DFT results

[HSE] ordered Mg0.4Cd0.6Se [I-4m2, No. 119], N_Se center, site 4f at 0 0.5 0.65 (remark: further charges may be stable): (+3/+1) CTL above the VBM = 0.03 eV, (+3/+1) CTL below the CBM = 2.22 eV, (+1/-1) CTL above the VBM = 0.41 eV, (+1/-1) CTL below the CBM = 1.84 eV
[HSE] Zn5SeS4 [I-4m2], interstitial H: (+1/-1) CTL above the VBM = 1.97 eV, (+1/-1) CTL below the CBM = 1.08 eV
[DD-RSH-CAM] zinc-blende ZnSe [F-43m, No. 216], V_Se center: (+2/0) CTL above the VBM = 1.78 eV, (+2/0) CTL below the CBM = 1.28 eV, (0/-1) CTL above the VBM = 2.86 eV, (0/-1) CTL below the CBM = 0.20 eV, (-1/-2) CTL above the VBM = 2.99 eV, (-1/-2) CTL below the CBM = 0.06 eV
[HSE] Y3CuSiS7 [P6_3, No. 173], N_S center, site 6c at 0.11 0.58 0.74: (+1/-1) CTL above the VBM = 0.59 eV, (+1/-1) CTL below the CBM = 2.16 eV
[HSE] Cu6As4S9 [P1, No. 1], Ge_As center, site 1a at 0.26 0.75 1.0: (0/-1) CTL above the VBM = 0.04 eV, (0/-1) CTL below the CBM = 1.07 eV
[HSE] sodium yttrium ruthenium hydride (NaYRuH6) [F-43m, No. 216], V_Y center (remark: further charges may be stable): (-1/-3) CTL above the VBM = 2.58 eV, (-1/-3) CTL below the CBM = 1.37 eV
[r²SCAN with HSE06 band edges] cadmium beryllium oxide (Cd2BeO3) [Cmc2_1, No. 36], Pr_Cd center (remark: further charges may be stable; 4f levels left out): (+1/0) CTL above the VBM = 2.12 eV, (+1/0) CTL below the CBM = 0.03 eV
[r²SCAN with HSE06 band edges] indium gallium zinc oxide (ZnInGaO4) [R3m, No. 160], Nb_Zn center (remark: further charges may be stable): (+3/+2) CTL above the VBM = 2.37 eV
[DD-RSH-CAM] Ba3Al4O9 [P-1], interstitial H: (+1/-1) CTL above the VBM = 5.09 eV, (+1/-1) CTL below the CBM = 2.38 eV
[HSE] Zn2SeS [P-4m2], Al on Zn's site: (+1/0) CTL above the VBM = 2.73 eV, (+1/0) CTL below the CBM = 0.03 eV
[HSE] TaTe4I [P-1, No. 2], O_I center: (+1/-1) CTL above the VBM = 0.22 eV, (+1/-1) CTL below the CBM = 0.45 eV
[PBE0] monoclinic gallium(III) oxide, nearest-neighbor S_O–Fe_Ga pair (remark: Fe_Ga–S_O(+6) may not be converged; Fe_Ga–S_O(+5) may not be converged; the host may rearrange around Fe_Ga–S_O(+5); the host may rearrange around Fe_Ga–S_O(+6)): (+6/+5) CTL above the VBM = 0.84 eV
[r²SCAN with HSE06 band edges] stannite Cu2HgGeS4 [I-42m, No. 121], V_Hg center (remark: further charges may be stable): (0/-1) CTL above the VBM = 0.04 eV, (0/-1) CTL below the CBM = 1.04 eV, (-1/-2) CTL above the VBM = 0.14 eV, (-1/-2) CTL below the CBM = 0.94 eV
[HSE] sodium samarium selenide (NaSmSe2) [R-3m, No. 166], Na_Sm center (remark: further charges may be stable; 4f levels left out): (0/-2) CTL above the VBM = 0.53 eV, (0/-2) CTL below the CBM = 2.01 eV
[r²SCAN with HSE06 band edges] Ag2HgSiS4 [Pmn21], Hg on Ag's site: (+1/0) CTL above the VBM = 1.64 eV, (+1/0) CTL below the CBM = 0.02 eV, (0/-1) CTL above the VBM = 1.65 eV, (0/-1) CTL below the CBM = 0.01 eV
[HSE] rubidium magnesium arsenide (Rb2Mg5As4) [Cmcm, No. 63], C_As center, site 8g at 0.16 0.75 0.25 (remark: further charges may be stable): (+1/0) CTL above the VBM = 0.13 eV, (+1/0) CTL below the CBM = 1.97 eV, (0/-1) CTL above the VBM = 0.53 eV, (0/-1) CTL below the CBM = 1.57 eV
[HSE] calcium scandium titanium oxide (CaSc2TiO6) [R3, No. 146], Ti_Sc center, site 3a at 0 0 0.22 (remark: further charges may be stable): (+1/0) CTL above the VBM = 4.22 eV, (+1/0) CTL below the CBM = 0.99 eV
[HSE] MgO [Fm-3m], vacancy of O next to a vacancy of O: (+1/0) CTL above the VBM = 4.04 eV, (+1/0) CTL below the CBM = 2.50 eV
[HSE] BaZnPF [P4/nmm, No. 129], H_i center: (+1/0) CTL above the VBM = 1.21 eV, (+1/0) CTL below the CBM = 0.01 eV
[HSE] sodium ditellurite (Na2Te2O5) [C2/c, No. 15], Cl_O center, site 8f at 0.15 0.5 0.25 (remark: further charges may be stable): (+1/-1) CTL above the VBM = 3.01 eV, (+1/-1) CTL below the CBM = 1.08 eV
[r²SCAN with HSE06 band edges] xenotime erbium orthophosphate, N_O center (remark: 4f levels left out): (+1/0) CTL above the VBM = 1.43 eV, (+1/0) CTL below the CBM = 6.65 eV, (0/-1) CTL above the VBM = 2.89 eV, (0/-1) CTL below the CBM = 5.20 eV
[r²SCAN with HSE06 band edges] stannite-type CuZn2InSe4, In_Zn center: (+1/0) CTL above the VBM = 1.42 eV, (+1/0) CTL below the CBM = 0.01 eV
[HSE] yttrium gallium sulfide (YGaS3) [Ama2, No. 40], V_S center, site 4b at 0.25 0.07 0.71: (+2/0) CTL above the VBM = 1.89 eV, (+2/0) CTL below the CBM = 0.96 eV, (0/-1) CTL above the VBM = 2.34 eV, (0/-1) CTL below the CBM = 0.51 eV, (-1/-2) CTL above the VBM = 2.40 eV, (-1/-2) CTL below the CBM = 0.44 eV
[DD-RSH-CAM] monoclinic lanthanum tantalate, La_Ta center (remark: further charges may be stable): (0/-2) CTL above the VBM = 2.23 eV, (0/-2) CTL below the CBM = 3.95 eV
[r²SCAN+rVV10 with HSE06 band edges] CaYCuTeSe2 [Cmcm, No. 63], La_Ca center: (+1/0) CTL above the VBM = 1.42 eV, (+1/0) CTL below the CBM = 0.05 eV
[HSE] Mg3ZnO4 [Cm], Cl on O's site, site 2a at 0.3 0 0.3 (remark: further charges may be stable): (+1/0) CTL above the VBM = 4.21 eV, (+1/0) CTL below the CBM = 0.11 eV
[r²SCAN+rVV10 with HSE06 band edges] silver indium gallium selenide (Ag3InGa2Se6) [I-4, No. 82], V_Se center, site 8g at 0.23 0.26 0.12 (remark: further charges may be stable): (+2/0) CTL above the VBM = 0.17 eV, (+2/0) CTL below the CBM = 1.09 eV, (0/-1) CTL above the VBM = 1.21 eV, (0/-1) CTL below the CBM = 0.06 eV
[DD-RSH-CAM] clinopyroxene ZnSiO3 [C2/c], interstitial Si (remark: further charges may be stable): (+4/+2) CTL above the VBM = 4.79 eV, (+4/+2) CTL below the CBM = 3.04 eV, (+2/0) CTL above the VBM = 5.88 eV, (+2/0) CTL below the CBM = 1.95 eV
[r²SCAN+rVV10 with HSE06 band edges] Mg2CdSeS2 [Cmc2_1, No. 36], F_Se center (remark: further charges may be stable): (+1/-1) CTL above the VBM = 2.42 eV, (+1/-1) CTL below the CBM = 1.02 eV
[r²SCAN with HSE06 band edges] ordered CaMgGe0.5Si0.5 [P4mm, No. 99], B_Ge center: (0/-1) CTL above the VBM = 0.01 eV, (0/-1) CTL below the CBM = 0.48 eV
[DD-RSH-CAM] Na2HfSi2O7 [P-1, No. 2], Hf_Si center, site 2i at 0.19 0.56 0.66: (+2/+1) CTL above the VBM = 1.89 eV, (+2/+1) CTL below the CBM = 6.90 eV, (+1/0) CTL above the VBM = 2.32 eV, (+1/0) CTL below the CBM = 6.47 eV, (0/-1) CTL above the VBM = 8.17 eV, (0/-1) CTL below the CBM = 0.62 eV
[r²SCAN with HSE06 band edges] lanthanum zinc palladium oxide (La2ZnPdO6) [P2_1/c, No. 14], Mg_La center: (+1/-1) CTL above the VBM = 0.44 eV, (+1/-1) CTL below the CBM = 2.50 eV